{"formula": "amorphous Si4O5N2", "case": "interstitial N, mean over sites, Fermi level at the valence band's top, against N2 molecules", "xc": "r²SCAN", "remark": "the same calculation in HSE06 failed its lab check in oxides; a learned potential made the glass", "formation energy in charge state +1 [eV]": 1.97, "formation energy in charge state 0 [eV]": 2.52, "formation energy in charge state -1 [eV]": 4.74, "formation energy in charge state -2 [eV]": 7.53}
{"formula": "Ir4 La2 Sb3 Sc1", "sg": "P-4m2", "xc": "r²SCAN", "ΔE_f [eV/atom]": -0.87}
{"formula": "Ba2 N4 Na1 Tc1", "sg": "Pmmn", "xc": "r²SCAN", "Ba 5p electron count per atom (filled states)": 5.9, "centroid of the occupied Ba 5p PDOS (E_VBM = 0) [eV]": -11.94, "Tc 4d electron count per atom (filled states)": 4.7, "centroid of the occupied Tc 4d PDOS (E_VBM = 0) [eV]": -4.06, "N 2p electron count per atom (filled states)": 4.3, "centroid of the occupied N 2p PDOS (E_VBM = 0) [eV]": -1.94}
{"formula": "Cs3 Ho2 Pm1 S6", "sg": "C2/m", "xc": "r²SCAN+rVV10", "Bader volume averaged over Cs sites [Å^3]": 35.1, "Bader volume averaged over Pm sites [Å^3]": 18.5, "Bader volume averaged over Ho sites [Å^3]": 15.5, "Bader volume averaged over S sites [Å^3]": 32.1}
{"formula": "N8 Si3 Sn3", "sg": "C2", "xc": "r²SCAN", "average volume per atom [Å^3/atom]": 12.1}
{"formula": "Sc3PuS4", "sg": "R-3m", "xc": "r²SCAN", "magnetic moment on the plutonium atom [μ_B]": 5.00}
{"formula": "stannite Cu2CdGeTe4", "xc": "r²SCAN+rVV10", "ΔE_f [eV/atom]": -0.20}
{"formula": "Hf1 Na4 Se4", "sg": "P42/nmc", "xc": "r²SCAN+rVV10", "ρ [g/cm^3]": 4.04, "E_compound − E_competing phases [meV per atom]": 81, "energy of cohesion [eV/atom]": 3.80}
{"formula": "Bi2 Cs3", "sg": "C2/c", "xc": "r²SCAN+rVV10", "Im ε_inter at ħω = 3 eV": 10, "Im ε_inter at ħω = 5 eV": 4.5}
{"formula": "Hg3 Rb2 S4", "sg": "Ibam", "case": "S antisite on the Hg site (SHg), 8g site at (0, 0.34, 0.25)", "xc": "r²SCAN+rVV10 with HSE06 band edges", "remark": "further charges may be stable; From another starting structure this defect rearranged the whole cell, so a lower form exists, its energies are upper limits, and its levels may be wrong", "zero-phonon line (ZPL) for electron capture at q = +1 [eV]": 1.67, "Franck–Condon shift for electron capture at charge +1 [eV]": 0.74, "average phonon energy ⟨ħω⟩ for electron trapping at a defect of charge +1 [meV]": 25, "classical barrier for nonradiative electron capture in the +1 charge state [eV]": 0.29, "photoluminescence peak energy for radiative recombination of a conduction-band electron with the defect in charge state +1 [eV]": 0.93, "luminescence band width at 300 K for capture of an electron by the defect with charge +1 [eV]": 0.48}
{"formula": "Ca1 Cd2 Cs2 Se4", "sg": "C2/m", "xc": "r²SCAN+rVV10", "hull distance [meV per atom]": 7, "energy of cohesion [eV/atom]": 3.30, "ρ [g/cm^3]": 4.96}
{"formula": "Al1 Au4 Ca2 Ga1 Mg2", "sg": "C222", "xc": "r²SCAN", "softest optical mode frequency at q = 0 (negative if unstable) [1/cm]": 47.39}
{"formula": "CsGaSe3", "sg": "P21/c", "case": "Cl on Se's site, site 4e at 0.5 0.67 0.69", "xc": "r²SCAN+rVV10 with HSE06 band edges", "remark": "further charges may be stable", "(+/−) charge transition level above the VBM [eV]": 1.13, "(+/−) charge transition level below the CBM [eV]": 1.60}
{"formula": "Ba1 O48 Pb14 Sn1 Ti16", "sg": "P4mm", "case": "pair: Pb Sn", "xc": "a learned potential", "lowest two-atom swap energy from a machine-learned potential (MLIP-relaxed cells, no DFT relaxation) [eV]": -0.05, "machine-learned potential energy difference, lowest competing ordering minus the given structure, in cells relaxed by that potential and not by DFT (smallest cells, or any size if clearly below that structure) [meV per atom]": -1}
{"formula": "V4SnC2As", "sg": "P-6m2", "xc": "r²SCAN", "shear modulus [GPa]": 94.9, "Young modulus [GPa]": 240, "Poisson's coefficient ν": 0.26, "ρ [g/cm^3]": 6.92, "bulk modulus B [GPa]": 169, "A_U": 0.00}
{"formula": "Bi2 Li2 O4 Se2 Zr1", "sg": "I4/mmm", "xc": "rev-vdW-DF2", "average volume per atom [Å^3/atom]": 15.6}